## amorphous Si38Se62
r2SCAN+rVV10 results
remark: a learned potential made the glass
vibrational entropy S_vib at 300 K: 4.02 k_B per atom
zero-point vibrational energy: 41.3 meV atom⁻¹

## a-Al-Si-O (cation ratio Al:Si = 52:48)
r2SCAN+rVV10 results
remark: a learned potential made the glass
vibrational entropy S_vib at 300 K: 1.66 k_B per atom
zero-point vibrational energy: 97.9 meV atom⁻¹

## amorphous germanium-silicon-tellurium (26 at.% Ge, 34 at.% Si and 40 at.% Te)
r2SCAN+rVV10 results
remark: a learned potential made the glass
vibrational entropy S_vib at 300 K: 4.41 k_B per atom
zero-point vibrational energy: 34.2 meV atom⁻¹

## amorphous Si58Al24Sr11B7 oxide
r2SCAN+rVV10 results
remark: a learned potential made the glass
vibrational entropy S_vib at 300 K: 1.84 k_B per atom
zero-point vibrational energy: 98.7 meV atom⁻¹

## a-IGZO (In:Ga:Zn = 39:35:26)
r2SCAN+rVV10 results
remark: a learned potential made the glass
vibrational entropy S_vib at 300 K: 2.60 k_B per atom
zero-point vibrational energy: 63.2 meV atom⁻¹

## a-Ta-Ge-Ti-O (cation ratio Ta:Ge:Ti = 54:26:20)
r2SCAN+rVV10 results
remark: a learned potential made the glass
vibrational entropy S_vib at 300 K: 2.32 k_B per atom
zero-point vibrational energy: 74.5 meV atom⁻¹

## a-Hf₁₅.₃Zr₁₁.₇La₈.₅Mg₄.₈O₃₅.₈N₂₃.₉
r2SCAN+rVV10 results
remark: a learned potential made the glass
vibrational entropy S_vib at 300 K: 2.55 k_B per atom
zero-point vibrational energy: 64.2 meV atom⁻¹

## a-Hf-La-Al-O (cation ratio Hf:La:Al = 48:29:23)
r2SCAN+rVV10 results
remark: a learned potential made the glass
vibrational entropy S_vib at 300 K: 2.48 k_B per atom
zero-point vibrational energy: 67.5 meV atom⁻¹

## a-SiC₁₅.₆₆₇ (mass density 2.103 g cm⁻³)
r2SCAN+rVV10 results
remark: a learned potential made the glass
vibrational entropy S_vib at 300 K: 0.826 k_B per atom
zero-point vibrational energy: 152 meV atom⁻¹

## a-(Hf₀.₆₁Si₀.₃₉)O₂
r2SCAN+rVV10 results
remark: a learned potential made the glass
vibrational entropy S_vib at 300 K: 2.15 k_B per atom
zero-point vibrational energy: 81.9 meV atom⁻¹

## a-Al₁₄.₉Si₁₃.₆B₁₁.₆O₄₅.₅N₁₄.₄
r2SCAN+rVV10 results
remark: a learned potential made the glass
vibrational entropy S_vib at 300 K: 1.48 k_B per atom
zero-point vibrational energy: 109 meV atom⁻¹

## a-Si₃₇.₃Zr₂O₂₄.₉N₃₅.₈
r2SCAN+rVV10 results
remark: a learned potential made the glass
vibrational entropy S_vib at 300 K: 1.38 k_B per atom
zero-point vibrational energy: 107 meV atom⁻¹

## amorphous gallium-silicon-tellurium-selenium (19 at.% Ga, 11 at.% Si, 51 at.% Te and 19 at.% Se)
r2SCAN+rVV10 results
remark: a learned potential made the glass
vibrational entropy S_vib at 300 K: 5.15 k_B per atom
zero-point vibrational energy: 26.3 meV atom⁻¹

## nickel-iridium-phosphorus metallic glass (63 at.% Ni, 28 at.% Ir and 9 at.% P)
r²SCAN results
remark: a learned potential made the glass; some cells are partly ordered
vibrational entropy S_vib at 300 K: 3.90 k_B per atom
zero-point vibrational energy: 34.5 meV atom⁻¹

## amorphous La64Hf30Zr6 oxide
r2SCAN+rVV10 results
remark: a learned potential made the glass
vibrational entropy S_vib at 300 K: 2.93 k_B per atom
zero-point vibrational energy: 55.0 meV atom⁻¹

## a-Hf-La-Ti-O (cation ratio Hf:La:Ti = 51:37:12)
r2SCAN+rVV10 results
remark: a learned potential made the glass
vibrational entropy S_vib at 300 K: 2.68 k_B per atom
zero-point vibrational energy: 62.0 meV atom⁻¹

## amorphous germanium-tellurium-selenium (34 at.% Ge, 15 at.% Te and 51 at.% Se)
r2SCAN+rVV10 results
remark: a learned potential made the glass
vibrational entropy S_vib at 300 K: 4.97 k_B per atom
zero-point vibrational energy: 26.6 meV atom⁻¹

## amorphous silicon-tellurium (44 at.% Si and 56 at.% Te)
r2SCAN+rVV10 results
remark: a learned potential made the glass
vibrational entropy S_vib at 300 K: 4.52 k_B per atom
zero-point vibrational energy: 35.5 meV atom⁻¹

## amorphous Ge25Se50Te25
r2SCAN+rVV10 results
remark: a learned potential made the glass
vibrational entropy S_vib at 300 K: 5.15 k_B per atom
zero-point vibrational energy: 25.5 meV atom⁻¹

## amorphous Al54Si46 oxide
r2SCAN+rVV10 results
remark: a learned potential made the glass
vibrational entropy S_vib at 300 K: 1.67 k_B per atom
zero-point vibrational energy: 97.6 meV atom⁻¹

## a-Si₂₇Y₁₀.₅O₄₈.₁N₁₄.₄
r2SCAN+rVV10 results
remark: a learned potential made the glass
vibrational entropy S_vib at 300 K: 1.79 k_B per atom
zero-point vibrational energy: 94.8 meV atom⁻¹

## amorphous boron-carbon (47 at.% B and 53 at.% C, mass density 2.710 g cm⁻³)
r2SCAN+rVV10 results
remark: a learned potential made the glass
vibrational entropy S_vib at 300 K: 0.714 k_B per atom
zero-point vibrational energy: 142 meV atom⁻¹

## amorphous Ba-doped HfO₂ (22 cation % Ba)
r2SCAN+rVV10 results
remark: a learned potential made the glass
vibrational entropy S_vib at 300 K: 2.77 k_B per atom
zero-point vibrational energy: 62.1 meV atom⁻¹

## amorphous arsenic-selenium (28 at.% As and 72 at.% Se)
r2SCAN+rVV10 results
remark: a learned potential made the glass
vibrational entropy S_vib at 300 K: 5.17 k_B per atom
zero-point vibrational energy: 25.4 meV atom⁻¹

## a-B₃C₂ (mass density 1.830 g cm⁻³)
r2SCAN+rVV10 results
remark: a learned potential made the glass
vibrational entropy S_vib at 300 K: 0.930 k_B per atom
zero-point vibrational energy: 129 meV atom⁻¹

## cobalt-titanium-boron metallic glass (71 at.% Co, 15 at.% Ti and 14 at.% B)
r²SCAN results
remark: a learned potential made the glass
vibrational entropy S_vib at 300 K: 3.20 k_B per atom
zero-point vibrational energy: 44.8 meV atom⁻¹

## amorphous Si69Ti13B11Al7 oxide
r2SCAN+rVV10 results
remark: a learned potential made the glass
vibrational entropy S_vib at 300 K: 1.76 k_B per atom
zero-point vibrational energy: 103 meV atom⁻¹

## amorphous Sb36Ge34Te30
r2SCAN+rVV10 results
remark: a learned potential made the glass
vibrational entropy S_vib at 300 K: 5.44 k_B per atom
zero-point vibrational energy: 21.3 meV atom⁻¹

## amorphous gallium-germanium-tellurium-selenium (19 at.% Ga, 25 at.% Ge, 10 at.% Te and 46 at.% Se)
r2SCAN+rVV10 results
remark: a learned potential made the glass
vibrational entropy S_vib at 300 K: 4.82 k_B per atom
zero-point vibrational energy: 26.2 meV atom⁻¹

## amorphous silicon-tellurium-selenium (9 at.% Si, 62 at.% Te and 29 at.% Se)
r2SCAN+rVV10 results
remark: a learned potential made the glass
vibrational entropy S_vib at 300 K: 5.62 k_B per atom
zero-point vibrational energy: 22.9 meV atom⁻¹

## amorphous Sb39Ge22Se39
r2SCAN+rVV10 results
remark: a learned potential made the glass
vibrational entropy S_vib at 300 K: 5.23 k_B per atom
zero-point vibrational energy: 23.2 meV atom⁻¹

## amorphous germanium-antimony-tellurium-selenium (13 at.% Ge, 15 at.% Sb, 48 at.% Te and 24 at.% Se)
r2SCAN+rVV10 results
remark: a learned potential made the glass
vibrational entropy S_vib at 300 K: 5.65 k_B per atom
zero-point vibrational energy: 20.7 meV atom⁻¹